{"formula": "Nb2MoZn", "sg": "No. 123", "xc": "PBEsol+DMFT", "electronic heat capacity coefficient γ [mJ/(mol K²)]": 4.796}
{"formula": "fluorite-type CoSi2", "sg": "Fm-3m", "xc": "DFT (r2SCAN)", "isochoric heat capacity (50 K) [J/(mol K)]": 5.4, "isochoric heat capacity (100 K) [J/(mol K)]": 23.4, "isochoric heat capacity (200 K) [J/(mol K)]": 51.9, "isochoric heat capacity (298 K) [J/(mol K)]": 63.0, "isochoric heat capacity (600 K) [J/(mol K)]": 71.7, "isochoric heat capacity (1000 K) [J/(mol K)]": 73.5, "measured": "heat capacity 65.47 J/(mol K) (298.15 K)"}
{"formula": "Tl2CuICl3", "sg": "Immm", "xc": "r2SCAN+rVV10", "energy above hull [meV/atom]": 85, "cohesive energy [eV/atom]": 2.86, "states at Fermi level [per eV per atom]": 0.19, "unenhanced Sommerfeld coefficient [mJ/(mol K²)]": 3.15, "density [g/cm³]": 5.76, "formation energy with spin-orbit coupling [eV/atom]": -0.774}
{"formula": "YNi2Ga", "sg": "Pmma", "xc": "DFT (r2SCAN)", "energy above hull [meV/atom]": 10, "cohesive energy [eV/atom]": 4.62, "states at Fermi level [per eV per atom]": 0.51, "unenhanced Sommerfeld coefficient [mJ/(mol K²)]": 4.80, "density [g/cm³]": 7.15}